* Cs3PaNp2Se6 in C2/m, no. 12: r2SCAN+rVV10 PDOS(EF) of protactinium 6d orbitals per eV per atom of Pa 0.42, PDOS(EF) of protactinium 5f orbitals per eV per atom of Pa 2.36, PDOS(EF) of neptunium 6d orbitals per eV per atom of Np 0.79, PDOS(EF) of neptunium 5f orbitals per eV per atom of Np 0.17, PDOS(EF) of selenium 4p orbitals per eV per atom of Se 0.045
* bixbyite Sc2O3, complex of nitrogen on the oxygen site and nitrogen on the oxygen site: HSE06 metastable (+1/0) level relative to the valence band maximum 3.28 eV, metastable (+1/0) level's depth below the conduction band minimum 2.42 eV, metastable (0/-1) level relative to the valence band maximum 3.52 eV, metastable (0/-1) level's depth below the conduction band minimum 2.17 eV, metastable (-1/-2) level relative to the valence band maximum 2.70 eV, metastable (-1/-2) level's depth below the conduction band minimum 2.99 eV
* double perovskite Ca2CrMoO6: HSE06 computed energy gap 1.4 eV
* In2SnTe in I-42d, no. 122, mobile electrons: r2SCAN with spin–orbit coupling (remark: The undoped crystal's own electrons and holes change the coefficient by 10 μV/K or more up to 10¹⁸ per cm³ at 600 K and up to 10¹⁹ at 900 K, and the second set's often at heavier doping and lower temperature too. Those values hang on the gap, and on giving electrons and holes the same relaxation time. r2SCAN usually makes a gap too narrow. HSE06 gives these bands a gap of 0.19 eV) Seebeck coefficient at 900 K and a carrier concentration of 1e+18 cm⁻³ -83 uV/K, Seebeck coefficient at 900 K and a carrier concentration of 1e+19 cm⁻³ -116 uV/K
* TmTl in Pm-3m, (100) surface, ending in Tl over Tm and, on the other side, ending in Tm over Tl: r2SCAN γ_avg 1.15 J/m2, average of the principal surface stresses (mean of both faces, tension positive) 0.6 N/m
* SnSc2Se4 in R-3m: evGW@r2SCAN computed lowest direct bandgap 2.136 eV
* Sr2ScTaO6 in P21/c, F on O's site, site 4e at 0.2 0.01 0.26: r2SCAN with HSE06 band edges (remark: further charges may be stable) unpaired-spin count for q = +1 0.00, unpaired-spin count for q = 0 1
* Ta4Cr in I4/m: r2SCAN average volume per atom 17 A^3/atom
* Tl2S in R3, no. 146: r2SCAN+rVV10 electron effective mass 0.63 m_e
* CoGa4 in Im-3m: r2SCAN elastic stiffness constant C11 158 GPa, elastic stiffness constant C12 60.4 GPa, elastic stiffness constant C44 51.6 GPa
* CaRhZnGa2 in I-4m2, no. 119: r2SCAN R(450 nm) 42 %, R(550 nm) 58 %, R(633 nm) 60 %, R(650 nm) 62 %
* Sc5Al in Cmmm, no. 65: r2SCAN (remark: metallic, and in good metals electrons carry most of the heat) Pugh's ratio B/G 1.51, vl 6.22 km s⁻¹, shear wave velocity 3.69 km s⁻¹, average sound velocity 4.09 km s⁻¹, θ_Debye 428 K, glass limit of κ_lat 0.94 W m-1 K-1